Computed values

r²SCAN predicts that GeLuOs (#189) has an average volume per atom of 17.2 Å3/atom.
GGA-PBEsol gives rock-salt SSc an incompressibility of 111 GPa.
r²SCAN+U gives CoSnF6 (R-3) a shear modulus of elasticity of 26.6 GPa and a Young modulus of 59 GPa.
r²SCAN+rVV10 predicts that Pb₂Rb₂S₃ (#15) has a density of 4.79 g cm⁻³, a formation energy ΔE_cp relative to the most competing phases of 11 meV per atom and an E_coh of 3.39 eV atom⁻¹.
r²SCAN predicts that Lu₂Pt (#139) has a density of 12.67 g cm⁻³, an E_coh of 5.65 eV atom⁻¹ and an electronic density of states at the Fermi level N(E_F) of 0.675 per eV per atom.
a calculation of effective masses (r²SCAN on HSE06's structure, without spin-orbit coupling) predicts that AlGaO₃ (#161) has a smallest principal effective mass of holes of 1.85 m0, a largest principal effective mass of holes of 2.62 m0, a splitting between the top two valence bands at the VBM of 0.21 eV, a minimum energy separation to the next conduction band for states near the CBM of 3.05 eV and a smallest energy separation to the next band among states near the valence band maximum of 0.00 eV.
PET-OMat-S (machine-learned potential) predicts that breithauptite (NiSb) (under 5 GPa pressure) has a lowest zone-center optical phonon frequency (negative if imaginary) of 141.7 1/cm.
r²SCAN gives BiCuS2 (Cmc21) a density of 6.26 g cm⁻³, a formation energy ΔE_cp relative to the most competing phases of 17 meV per atom and an E_coh of 3.36 eV atom⁻¹. Experiment gives BiCuS2 (emplectite, Pnma) a density of 6.38 g/cm³ (298 K, specific gravity).
r²SCAN+rVV10 predicts that Na2BaSbH (P4/mmm) has an electron effective mass for density of states calculations of 0.71 m0, a minimum directional electron effective mass of 0.36 m0, an effective electron mass m_n* in the direction of largest mass of 0.44 m0, a splitting between the lowest and next conduction bands at the conduction band minimum of 0.00 eV, a m*_DOS,h of 0.82 m0 and a smallest principal effective mass of holes of 0.24 m0.
mBJ predicts that GeSi₂Sn (#115) (biaxially strained by -1.5% in the (001) plane) has a calculated E_g (direct) of 0.913 eV.
r²SCAN+rVV10 gives CsLaCdTe3 (Cmcm) a shear modulus of elasticity of 12 GPa and a Young modulus of 29 GPa.
r²SCAN predicts that ScSi₂TiU₂ (#129) (remark: the magnetic order is undecided) has a largest atom-resolved magnetic moment of 0.71 μB, a μ_0M_s of 0.18 T, a magnitude of the spin polarization at the Fermi level of 1 % and a lowest energy among non-FM spin configurations, referenced to FM of -0.2 meV per magnetic atom.
GGA-PBE predicts that Al₆La (#221) has an average volume per atom of 31.9 Å3/atom.
GGA-PBE predicts that B₂Hf (#191) (cell parameters taken from TiB₂) has a DOS within ~0.2 eV of E_F of 0.093 states/eV per atom.
r²SCAN+U predicts that F₆MnV (#2) has a formation energy of -3.02 eV atom⁻¹.
linear response in PBEsol predicts that Au₂CdLa₂ (#127) has an electron-phonon mass enhancement parameter λ of 0.53.